Calculated properties

When Ag8In in #139 is calculated with DFT-r2SCAN, the ħω_p (intraband, unscreened) is 7.80 eV, the minimum unscreened ħω_p over polarizations is 7.68 eV, the plasmonic quality factor −ε1/ε2 at 633 nm is 6.2, the absorptance averaged over the solar spectrum in the opaque limit is 12 %, the fraction of daylight transmitted by a 10-nm-thick film is 52 % and the spectral extent of optical hyperbolicity is 0.00 eV. When Sc4Pt3Zn in #166 is calculated with DFT-r2SCAN, the ωp is 4.67 eV, the r.m.s. Fermi speed is 5.00 ×10⁵ m/s, the resistivity–mean free path product (ρλ) is 12.2 ×10⁻¹⁶ Ω m², the smallest intraband plasma frequency is 4.28 eV, the largest principal plasma frequency is 4.85 eV and the figure of merit ρλ along the optimal transport axis is 11.3 ×10⁻¹⁶ Ω m². We ran DFT-r2SCAN on Ti4WC4N in #166 and found that its titanium 3d density of states at the Fermi energy per eV per titanium atom is 0.48, its tungsten 5d density of states at the Fermi energy per eV per tungsten atom is 0.56, its carbon 2p density of states at the Fermi energy per eV per carbon atom is 0.15 and its nitrogen 2p density of states at the Fermi energy per eV per nitrogen atom is 0.097. We ran TASK on ordered Zr0.8Ti0.2Mg in #123 and found that its near-Fermi-level density of states (DOS, window half-width ≈ 0.2 eV) is 0.521 states/eV per atom. When ordered RbLi2P0.5Sb0.5 in #25 is calculated with DFT-HSE06, the atomic volume is 26.4 Å³/atom. When electron carriers in Ba2Ca2Sb2S in #139 is calculated with r2SCAN+SOC (remark: The undoped crystal's own electrons and holes change the coefficient by 10 μV/K or more up to 10¹⁸ per cm³ at 900 K, and the second set's often at heavier doping and lower temperature too. Those values hang on the gap, and on giving electrons and holes the same relaxation time. r2SCAN usually makes a gap too narrow. HSE06 gives these bands a gap of 0.88 eV), the maximum S²σ/τ at room temperature is 2.9 ×10¹⁰ W/(m K² s) and the maximum S²σ/τ at 600 K is 7.6 ×10¹⁰ W/(m K² s). When Tl2CeP2S7 in P21/c is calculated with revPBE+D3 (remark: D3 may have made this false; it relaxed far from the starting structure), the net spin moment is 0.08 μB/atom. We ran r2SCAN+U+rVV10 on TlCu(CO3)(OH) in P63/m and found that its magnetization is 0.12 T. When Mg5Ta3N8 in R-3m is calculated with DFT-r2SCAN, the average QTAIM atomic volume of Mg is 4.6 Å³, the average QTAIM atomic volume of Ta is 9.8 Å³ and the average QTAIM atomic volume of N is 14.1 Å³. We ran r2SCAN+rVV10 on C12H11IN2S in #9 and found that its EFG Vzz (S) is 19.5 ×10²¹ V/m², its asymmetry parameter of the electric field gradient at S is 0.81, its absolute value of eQV_zz/h at the sulfur nucleus is 32.7 MHz, its frequency of the uppermost S NQR line is 18.1 MHz, its EFG Vzz (I) is -4.64 ×10²¹ V/m² and its asymmetry parameter of the electric field gradient at I is 0.82. We ran r2SCAN with HSE06 band edges on the Al(Si) defect in CdSiP2 chalcopyrite (in the growth that favours it most) (remark: further charges may be stable) and found that its formation energy (EF = Eg/2) is 0.24 eV. We ran DFT-HSE06 on the Al 2p3/2 XPS peak of Pt2Al3 in #164 and found that its XPS binding energy referenced to EF is 73.15 eV. When Pd3Sn2Ge in #11 is calculated with DFT-r2SCAN, the number of electrons in occupied 4s states per Ge atom is 1.5, the mean energy of the filled germanium 4s states measured from the Fermi level is -8.67 eV, the number of electrons in occupied 4p states per Ge atom is 2.6 and the mean energy of the filled germanium 4p states measured from the Fermi level is -3.73 eV. We ran DFT-r2SCAN on Sc4AsS3 in #65 and found that its reflectance (λ = 450 nm) is 20 %, its reflectance (λ = 550 nm) is 15 %, its reflectance (λ = 633 nm) is 28 % and its reflectance (λ = 650 nm) is 36 %. When Zr3CoNi2Si3 in P-62m is calculated with PET-OMat-S (machine-learned potential), the B0 is 155 GPa. We ran DFT-r2SCAN on YNiP2 in #119 and found that its real permittivity ε′ at 633 nm is 6.5 and its imaginary part of the dielectric function at 633 nm is 16. We ran DFT-r2SCAN on TmAu4 in #87 and found that its DOS at EF is 0.28 per eV per atom. When In3CuO in #127 is calculated with MACE-MPA-0 (machine-learned potential) (remark: doubtful: it relaxed to a cell whose proportions differ from the given one's by over 8%), the min. optical phonon freq. at Γ (imag. as negative) is -59.55 1/cm. We ran HSE06+D3(BJ) on ZrTiS4 in C2/m and found that its enthalpy of formation is -1.70 eV/atom. We ran r2SCAN+SOC on Pd4Pt5 in Immm and found that its spin magnetization is 0.24 T. We ran DFT-r2SCAN on a random alloy of La0.25Gd1.75O3 in P-3m1 and found that its enthalpy of formation is -3.68 eV/atom. We ran DFT-r2SCAN on BaNiSn2Ge in I4mm and found that its real permittivity ε′ at 633 nm is -2.4 and its imaginary part of the dielectric function at 633 nm is 25. When Pt2SnTe3 in P-3m1 is calculated with r2SCAN+rVV10, the EFG Vzz (Te) is 5.95 ×10²¹ V/m² and the asymmetry parameter of the electric field gradient at Te is 0.84. We ran DFT-r2SCAN on inverse spinel Mg2SnO4 in #74 and found that its per cent change in a-axis length for a unit-cell volume change of 1 per cent is 0.38, its per cent change in b-axis length for a unit-cell volume change of 1 per cent is 0.27 and its percent c-axis strain at 1% volumetric strain is 0.35.